DFT results

PtAgCu4 [Pm] by PBEsol → volume of the conventional unit cell 77.38 Å³, number of atoms in the cell 6
MnCO3 [P2/c] by r2SCAN+U+rVV10 → unit cell volume (Z = 2) 105.9 Å³
Ti3SiO8 [Cmmm] by MACE-MPA-0 (machine-learned potential) → cell volume V (24 atoms) 237.9 Å³
Cd3Mg3Se5Te [P3m1] by r2SCAN → unit cell volume 344.5 Å³, number of formula units Z 1
CuO [P4$_{2}$/mmc] by SevenNet-0 (machine-learned potential) → conventional cell volume (Z = 2) 44.43 Å³, volume per atom 11.11 Å³
KNa$_{2}$AuO$_{2}$ [Pnnm] by r2SCAN → conventional cell volume 214.4 Å³, number of atoms in the cell 12
CdCeCu2 [P63/mmc] by r2SCAN (remark: doubtful) → cell volume V 156.3 Å³, number of atoms in the cell 8
Mo$_{2}$Ru$_{3}$ [P3m1] by MACE-MPA-0 (machine-learned potential) → unit-cell volume (10 atoms) 146.5 Å³
L12 Ni3Co [Pm-3m] by rVV10 → volume of the conventional unit cell (4 atoms) 44.27 Å³
HfNbCN [P4/mmm] by r2SCAN → unit-cell volume (Z = 1) 45.68 Å³, volume per atom 11.42 Å³
V$_{2}$TaNbC$_{4}$ [P4/mmm] by r2SCAN → unit cell volume 81.60 Å³, number of formula units Z 1, volume per atom 10.20 Å³
RhAl3 [Cmcm] by SevenNet-0 (machine-learned potential) → unit-cell volume 237.6 Å³, number of atoms in the cell 16
C4H6N4O [P21/c] by r2SCAN+rVV10 → unit cell volume 553.2 Å³, number of formula units Z 4
AuGaS$_{2}$ [I$\bar{4}$2m] by PBEsol → unit cell volume 370.5 Å³, number of formula units Z 4
KCr$_{3}$S$_{5}$ [P2$_{1}$/m] by PBE → unit cell volume (18 atoms) 345.4 Å³
Pb$_{2}$Hg$_{2}$SSe$_{3}$ [R3m] by r2SCAN → unit cell volume (hexagonal axes) 790.5 Å³, number of formula units Z 3
Ba2CaMg [P4mm] by r2SCAN → volume of the conventional unit cell 194.9 Å³, number of formula units Z 1
HfRu$_{3}$B [Pm$\bar{3}$m] by HISS+SOC → cell volume 66.95 Å³, number of atoms in the cell 5, volume per atom 13.39 Å³
Sc4SbS4 [I4/m] by HISS+SOC → unit cell volume (Z = 2) 379.6 Å³
B1 NaF by LDA → cell volume 92.02 Å³, number of formula units Z 4, volume per atom 11.50 Å³
SeAs2O6F2 [P-3] by BEEF-vdW → cell volume V (Z = 1) 167.0 Å³
ScIn(BO$_{3}$)$_{2}$ [R$\bar{3}$] by r2SCAN → cell volume V (hexagonal axes, 30 atoms) 307.5 Å³
Sc2GaAlN4 [P3m1] by PBEsol → unit-cell volume 200.4 Å³, number of formula units Z 2, volume per atom 12.53 Å³
LiInSe$_{2}$ [R$\bar{3}$m] by HSE06 → volume of the conventional unit cell (hexagonal axes) 258.1 Å³, number of formula units Z 3